Simulation summary

formula  symmetry  method  result
Y₂Sc₂CSb₂  #139  r2SCAN  field gradient Vzz (C) 1.05 ×10²¹ V/m²; field gradient's asymmetry (C) 0.00; field gradient Vzz (Sb) -0.29 ×10²¹ V/m²; field gradient's asymmetry (Sb) 0.00; quadrupole coupling size (Sb) 3.87 MHz; highest NQR line (Sb) 1.16 MHz
NiInTiS3  P21/m  r2SCAN  field gradient Vzz (Ni) -3.80 ×10²¹ V/m²; field gradient's asymmetry (Ni) 0.79; quadrupole coupling size (Ni) 14.9 MHz; highest NQR line (Ni) 8.18 MHz; field gradient Vzz (In) 3.35 ×10²¹ V/m²; field gradient's asymmetry (In) 0.69